Formula & Case & Functional & Lowest energy found relative to the nearest-neighbour configuration for defects 3.61 Å apart in charge state +1 [eV] \\
\hline
β-silicon carbide & nearest-neighbor N_C–C_Si pair & r²SCAN & 0.11 \\